the titanium vanadium boride Ti3V2B6 in Cmmm, No. 65 was studied in r2SCAN meta-GGA, where its unit-cell volume equals 206.8 Å³ and its number of atoms in the cell equals 22.
the Fe-Pt-Cd compound FePt3Cd2 in P4/mmm, No. 123 was studied in HSE06 hybrid DFT, where its unit-cell volume (Z = 1) equals 96.90 Å³.
Within r2SCAN meta-GGA, PbSb2O6-type calcium metaantimonate is found to have a unit cell volume of 120.6 Å³ and a number of atoms in the cell of 9.
Within SevenNet-0 (machine-learned potential), Sc6RhAs2 in P-62m is found to have a unit cell volume (Z = 1) of 180.1 Å³.
Ta4CN3 in P-6m2 was studied in r2SCAN+SOC, where its conventional cell volume equals 87.31 Å³ and its number of atoms in the cell equals 8.
LiNbO3-type InFeO3 in R3c was studied in DFT (PBEsol) (remark: not the ground state; doubtful), where its volume of the unit cell (hexagonal axes, Z = 6) equals 320.1 Å³ and its volume per atom equals 10.67 Å³.
the rubidium tantalum oxide Rb3TaO8 in I-42m, No. 121 was studied in PET-OMAD-S (machine-learned potential), where its conventional cell volume (24 atoms) equals 396.4 Å³.
wurtzite indium(III) phosphide was studied in vdW-DF-cx, where its unit cell volume (4 atoms) equals 104.5 Å³.